Within DFT (r2SCAN), rhombohedral Co₂Ni₃ (space group R-3m) is found to have an unscreened Drude plasma energy of 7.25 eV, a smallest principal value of unscreened ħω_p of 6.22 eV, a lowest volume plasmon energy Ep of 11.71 eV, a Q_LSP (−ε′/ε″) at 633 nm of 0.53, a total solar absorptance of an opaque surface of 27 % and a fraction of daylight transmitted by a 10-nm-thick film of 19 %.
Within DFT (r2SCAN), TiVMo2 (space group P4/mmm) is found to have an unscreened Drude plasma energy of 7.36 eV, a smallest principal value of unscreened ħω_p of 7.12 eV, a lowest volume plasmon energy Ep of 11.07 eV, a Q_LSP (−ε′/ε″) at 633 nm of 0.05, a total solar absorptance of an opaque surface of 33 % and a fraction of daylight transmitted by a 10-nm-thick film of 17 %.
Sr3GaAlSi2 (space group Imm2) was studied in DFT (r2SCAN), where its unscreened Drude plasma energy equals 2.39 eV, its smallest principal value of unscreened ħω_p equals 0.85 eV, its lowest volume plasmon energy Ep equals 0.73 eV, its interband absorption onset energy equals 0.66 eV, its transparency bandwidth above the plasmon resonance equals 0.00 eV and its total solar absorptance of an opaque surface equals 60 %.
orthorhombic Sr₂CuGeSi₂ (space group Fmmm) was studied in DFT (r2SCAN), where its unscreened Drude plasma energy equals 1.75 eV, its smallest principal value of unscreened ħω_p equals 1.31 eV, its lowest volume plasmon energy Ep equals 13.11 eV, its total solar absorptance of an opaque surface equals 59 %, its fraction of daylight transmitted by a 10-nm-thick film equals 28 % and its width of the energy range where the principal components of Re ε differ in sign equals 0.00 eV.
Within DFT (r2SCAN), tetragonal Pd₁₄GaSn (space group P4/mmm) is found to have an unscreened Drude plasma energy of 4.73 eV, a smallest principal value of unscreened ħω_p of 4.45 eV, a Q_LSP (−ε′/ε″) at 633 nm of 0.64, a total solar absorptance of an opaque surface of 31 %, a fraction of daylight transmitted by a 10-nm-thick film of 25 % and a width of the energy range where the principal components of Re ε differ in sign of 0.00 eV.
cubic GaAlGe (space group F-43m) was studied in DFT (r2SCAN), where its unscreened Drude plasma energy equals 3.62 eV, its lowest volume plasmon energy Ep equals 14.76 eV, its Q_LSP (−ε′/ε″) at 633 nm equals 2.1, its total solar absorptance of an opaque surface equals 12 %, its fraction of daylight transmitted by a 10-nm-thick film equals 17 % and its average interband ε₂ between 800 and 2500 nm equals 135.
rhombohedral Rh₃S₈ (space group R-3) was studied in DFT (r2SCAN), where its unscreened Drude plasma energy equals 2.14 eV, its smallest principal value of unscreened ħω_p equals 1.26 eV, its total solar absorptance of an opaque surface equals 59 %, its fraction of daylight transmitted by a 10-nm-thick film equals 28 % and its average interband ε₂ between 800 and 2500 nm equals 5.3.
Within DFT (r2SCAN), hexagonal La₃Ir₂CuIn₃ (space group P-62m) is found to have an unscreened Drude plasma energy of 3.71 eV, a smallest principal value of unscreened ħω_p of 2.81 eV, a lowest volume plasmon energy Ep of 12.74 eV, a Q_LSP (−ε′/ε″) at 633 nm of 0.22, a total solar absorptance of an opaque surface of 41 % and a fraction of daylight transmitted by a 10-nm-thick film of 25 %.
Within DFT (r2SCAN), tetragonal ScNiCu₂ (space group I4/mmm) is found to have an unscreened Drude plasma energy of 4.72 eV, a smallest principal value of unscreened ħω_p of 3.98 eV, a lowest volume plasmon energy Ep of 13.57 eV, a total solar absorptance of an opaque surface of 47 %, a fraction of daylight transmitted by a 10-nm-thick film of 21 % and a width of the energy range where the principal components of Re ε differ in sign of 0.00 eV.
Within DFT (r2SCAN), orthorhombic Ti₃MoNi (space group Cmcm) is found to have an unscreened Drude plasma energy of 2.93 eV, a smallest principal value of unscreened ħω_p of 2.01 eV, a lowest volume plasmon energy Ep of 10.38 eV, a Q_LSP (−ε′/ε″) at 633 nm of 0.11, a total solar absorptance of an opaque surface of 36 % and a fraction of daylight transmitted by a 10-nm-thick film of 15 %.
Within DFT (r2SCAN), rhombohedral In₂Mo₁₅Se₁₉ (space group R-3c) is found to have an unscreened Drude plasma energy of 0.94 eV, a smallest principal value of unscreened ħω_p of 0.33 eV, a lowest volume plasmon energy Ep of 21.01 eV, a total solar absorptance of an opaque surface of 62 %, a fraction of daylight transmitted by a 10-nm-thick film of 33 % and a width of the energy range where the principal components of Re ε differ in sign of 0.00 eV.
Within DFT (r2SCAN), tetragonal TaAu₅ (space group P4/mmm) is found to have an unscreened Drude plasma energy of 6.05 eV, a smallest principal value of unscreened ħω_p of 5.06 eV, a lowest volume plasmon energy Ep of 11.24 eV, a Q_LSP (−ε′/ε″) at 633 nm of 1.0, a total solar absorptance of an opaque surface of 31 % and a fraction of daylight transmitted by a 10-nm-thick film of 36 %.
tetragonal Ba₂MgPt₄Sn₃ (space group P-4m2) was studied in DFT (r2SCAN), where its unscreened Drude plasma energy equals 4.08 eV, its smallest principal value of unscreened ħω_p equals 3.40 eV, its lowest volume plasmon energy Ep equals 11.63 eV, its Q_LSP (−ε′/ε″) at 633 nm equals 0.36, its total solar absorptance of an opaque surface equals 41 % and its fraction of daylight transmitted by a 10-nm-thick film equals 37 %.
Within DFT (r2SCAN), tetragonal Ni₅Pt₂GaSi₂ (space group P4/mbm) is found to have an unscreened Drude plasma energy of 2.28 eV, a smallest principal value of unscreened ħω_p of 1.93 eV, a lowest volume plasmon energy Ep of 19.76 eV, a Q_LSP (−ε′/ε″) at 633 nm of 0.19, a total solar absorptance of an opaque surface of 39 % and a fraction of daylight transmitted by a 10-nm-thick film of 22 %.
Within DFT (r2SCAN), BaMg2Zn (space group Cmcm) is found to have an unscreened Drude plasma energy of 3.50 eV, a smallest principal value of unscreened ħω_p of 2.81 eV, a lowest volume plasmon energy Ep of 9.29 eV, a Q_LSP (−ε′/ε″) at 633 nm of 0.50, a total solar absorptance of an opaque surface of 36 % and a fraction of daylight transmitted by a 10-nm-thick film of 28 %.
cubic BaFeO₃ was studied in r²SCAN+U, where its unscreened Drude plasma energy equals 3.13 eV, its lowest volume plasmon energy Ep equals 3.89 eV, its transparency bandwidth above the plasmon resonance equals 0.00 eV, its total solar absorptance of an opaque surface equals 64 %, its fraction of daylight transmitted by a 10-nm-thick film equals 59 % and its average interband ε₂ between 800 and 2500 nm equals 7.1.